Task: estimate the r2SCAN with HSE06 band edges result for the F_O defect in Y2MoO3(SeO3)3 (P-1) (Wyckoff position 2i (0.08, 0.6, 0.38), at the chemical potential limit that most favours the defect).
Answer: formation energy for E_F in the middle of the band gap 0.52 eV

Task: estimate the r2SCAN+SOC result for SrCuCrSe3 (Cmcm).
Answer: orbital magnetic moment of copper with spins along the b axis 0.003 μ_B and Cu orbital moment for magnetization along the a axis 0.002 μ_B

Q: What does r2SCAN+U+rVV10 give for CoBO3 (R-3c)?
A: The net spin moment is 0.0 μB per atom.

Q: What does r²SCAN give for Sc11Ru4 (Fm-3m)?
A: The largest phonon frequency in the Brillouin zone is 289 cm^-1, the first moment of the normalized phonon density of states is 167 cm^-1, the T_D derived from the average phonon frequency is 320 K, the largest gap in the phonon spectrum is 0 cm^-1, the zero-point energy (ZPE) is 31.1 meV atom⁻¹ and the specific heat c_v at 298 K is 0.391 kJ/(kg K).

Q: What does r2SCAN+rVV10 give for Rb2PtI5 (Cmmm)?
A: The imaginary part of the dielectric constant due to interband transitions at 0.5 eV is 0.21, the imaginary part of the dielectric constant due to interband transitions at 0.75 eV is 0.09, the imaginary part of the dielectric constant due to interband transitions at 1 eV is 0.07, the imaginary part of the dielectric constant due to interband transitions at 1.25 eV is 0.13, the imaginary part of the dielectric constant due to interband transitions at 1.5 eV is 0.35 and the imaginary part of the dielectric constant due to interband transitions at 2 eV is 2.8.

Task: estimate the r2SCAN+SOC result for electrons in Ba10(PO4)6S (P-3).
Answer: thermopower S with 1e+18 carriers/cm³ at 300 K -537 uV/K, thermopower S with 1e+19 carriers/cm³ at 300 K -341 uV/K, thermopower S with 1e+20 carriers/cm³ at 300 K -163 uV/K and thermopower S with 1e+21 carriers/cm³ at 300 K -34 uV/K

Task: estimate the r²SCAN result for Sr2Pt2Au (C2/c).
Answer: V_zz(Sr) 5.27 ×10²¹ V/m², (V_xx − V_yy)/V_zz at the Sr site 0.58, abs(C_Q) for Sr 38.9 MHz and highest NQR transition frequency for Sr 6.31 MHz

Task: estimate the r2SCAN shifted to the HSE06 gap result for Rb3LuSi2O7 (P6_3/mmc).
Answer: refractive index extrapolated to infinite wavelength 1.66, electronic dielectric constant 2.76, refractive index at 589 nm 1.68, Δn(λ → ∞) 0.001, birefringence at 589 nm 0.002 and V_d 64